{"compound": "Ag3Cu2Al5", "space_group": "Cm", "system": "Ga substituting for Al (next to 1 Ag, 6 Al and 5 Cu), 1 in 15", "method": "HSE06", "ΔE_sub [eV]": 0.12}
{"compound": "H4CdCN2OCl2", "space_group": "#2", "system": "Te at the Cl position (Te_{Cl}) (2-fold site), 1 of 8 replaced", "method": "r²SCAN+D3(BJ)", "ΔE_sub [eV]": 3.20}
{"compound": "hexagonal β-CuCNS", "system": "Zn at the Cu position (Zn_{Cu}), 1 of 8 replaced", "method": "HSE06", "remark": "doubtful: it includes the strain energy of another functional's geometry", "ΔE_sub [eV]": 1.95}
{"compound": "Hf3ZrO", "space_group": "#1", "system": "P at the O position (P_{O}) (next to 5 Hf and 1 Zr), 1 of 6 replaced", "method": "HSE06", "ΔE_sub [eV]": 3.99}
{"compound": "Cu3AsS4", "space_group": "#215", "system": "Mo at the As position (Mo_{As}), 1 of 4 replaced", "method": "PET-MAD-S 1.6 (machine-learned potential)", "ΔE_sub [eV]": -1.68}
{"compound": "B20 PtAl", "space_group": "P213", "system": "Ge substituting for Al, 1 in 16", "method": "r2SCAN", "ΔE_sub [eV]": 1.68}
{"compound": "Ti3Rh2In3", "space_group": "#189", "system": "Ta at the Ti position (Ta_{Ti}), 1 of 9 replaced", "method": "MACE-MPA-0 (machine-learned potential)", "ΔE_sub [eV]": 0.80}
{"compound": "BaMgPdAl", "space_group": "#160", "system": "Pb at the Al position (Pb_{Al}), 1 of 8 replaced", "method": "r²SCAN+SOC", "remark": "doubtful: it includes the strain energy of another functional's geometry", "ΔE_sub [eV]": -0.20}
{"compound": "beta-As2Te3", "space_group": "#166", "system": "Ag at the As position (Ag_{As}), 1 of 14 replaced", "method": "HSE06+D3(BJ)", "remark": "doubtful: it includes the strain energy of another functional's geometry", "ΔE_sub [eV]": 0.16}
{"compound": "ScRhNiSi3", "space_group": "#12", "system": "Sn at the Si position (Sn_{Si}) (3-fold site), 1 of 24 replaced", "method": "r²SCAN+rVV10", "ΔE_sub [eV]": 0.87}
{"compound": "SrScAg2", "space_group": "#123", "system": "In at the Ag position (In_{Ag}), 1 of 16 replaced", "method": "r2SCAN", "ΔE_sub [eV]": -0.68}
{"compound": "Sr2Pd4Ge3Si", "space_group": "#115", "system": "Au at the Pd position (Au_{Pd}) (site 3 of 3), 1 of 16 replaced", "method": "HSE06", "remark": "doubtful: it includes the strain energy of another functional's geometry", "ΔE_sub [eV]": 0.73}
{"compound": "MoCo2Ni", "space_group": "#119", "system": "vanadium at the Mo position, 1 of 9 replaced", "method": "PET-OMat-S (machine-learned potential)", "ΔE_sub [eV]": -0.50}
{"compound": "In2Ga2Al3N7", "space_group": "#8", "system": "Mg at the Al position (Mg_{Al}) (site 3 of 3), 1 of 6 replaced", "method": "r2SCAN", "ΔE_sub [eV]": 3.12}
{"compound": "Ti3Ge", "space_group": "#223", "system": "Ga at the Ge position (Ga_{Ge}), 1 of 8 replaced", "method": "r2SCAN", "ΔE_sub [eV]": 0.42}
{"compound": "Ba2Mg4In3Ga", "space_group": "#21", "system": "Sn at the In position (Sn_{In}) (5-fold site), 1 of 9 replaced", "method": "r²SCAN+D3(BJ)-ATM", "ΔE_sub [eV]": -0.76}
{"compound": "Sc4InAlN6", "space_group": "#10", "system": "Cd at the Al position (Cd_{Al}), 1 of 4 replaced", "method": "SG4", "remark": "doubtful: it includes the strain energy of another functional's geometry", "ΔE_sub [eV]": 4.23}
{"compound": "Be2Zn2STe3", "space_group": "#115", "system": "Au at the Be position (Au_{Be}), 1 of 8 replaced", "method": "LDA", "remark": "doubtful: it includes the strain energy of another functional's geometry", "ΔE_sub [eV]": 1.36}
{"compound": "Rh4SiP", "space_group": "#166", "system": "S at the P position (S_{P}), 1 of 4 replaced", "method": "BEEF-vdW", "remark": "doubtful", "ΔE_sub [eV]": 1.25}
{"compound": "HfGe3O8", "space_group": "#10", "system": "Si at the Ge position (Si_{Ge}) (site 2 of 2), 1 of 12 replaced", "method": "PET-OMat-S (machine-learned potential)", "ΔE_sub [eV]": -2.52}
{"compound": "LaCrS3", "space_group": "#62", "system": "P at the S position (P_{S}) (next to 2 Cr), 1 of 24 replaced", "method": "r²SCAN+rVV10", "ΔE_sub [eV]": 2.23}
{"compound": "Mg2Rh5B2Ge", "space_group": "P4/mbm", "system": "Ga substituting for Ge, 1 in 4", "method": "SG4", "remark": "doubtful: it includes the strain energy of another functional's geometry", "ΔE_sub [eV]": -0.13}
{"compound": "Cd3Tl2Sb3", "space_group": "P-1", "system": "Pb substituting for Sb (next to 3 Cd and 1 Sb), 1 in 12", "method": "LDA", "remark": "doubtful: it includes the strain energy of another functional's geometry", "ΔE_sub [eV]": 0.56}
{"compound": "Pt2In3", "space_group": "#164", "system": "Zr at the In position (Zr_{In}) (6-fold site), 1 of 18 replaced", "method": "LDA", "remark": "doubtful: it includes the strain energy of another functional's geometry", "ΔE_sub [eV]": -0.83}
{"compound": "RbKPtTe2", "space_group": "#44", "system": "Na at the Rb position (Na_{Rb}), 1 of 8 replaced", "method": "PBEsol", "ΔE_sub [eV]": 0.46}
{"compound": "BaAl2S2Se2", "space_group": "#66", "system": "O at the S position (O_{S}), 1 of 8 replaced", "method": "PBEsol", "ΔE_sub [eV]": -2.03}
{"compound": "AlB2-type YB2", "space_group": "P6/mmm", "system": "Pt substituting for Y, 1 in 18", "method": "PBEsol", "remark": "doubtful", "ΔE_sub [eV]": 1.82}
{"compound": "reidite (ZrSiO4)", "space_group": "I41/a", "system": "Fe substituting for Si, 1 in 8", "method": "HSE06", "ΔE_sub [eV]": 5.60}
{"compound": "CsCl-type RhAl", "system": "Pb at the Rh position (Pb_{Rh}), 1 of 16 replaced", "method": "HSE06", "ΔE_sub [eV]": 6.79}
{"compound": "NaCl-type SnSe", "system": "Pb at the Sn position (Pb_{Sn}), 1 of 16 replaced", "method": "LAK", "remark": "doubtful: it includes the strain energy of another functional's geometry", "ΔE_sub [eV]": -0.78}
{"compound": "HfSnO4", "space_group": "#47", "system": "La at the Hf position (La_{Hf}) (site 2 of 2), 1 of 4 replaced", "method": "PBEsol", "ΔE_sub [eV]": 4.06}
{"compound": "TiMnTe4", "space_group": "#164", "system": "P at the Te position (P_{Te}) (next to 3 Ti), 1 of 16 replaced", "method": "PET-OMat-S (machine-learned potential)", "remark": "doubtful: it includes the strain energy of another functional's geometry", "ΔE_sub [eV]": 0.55}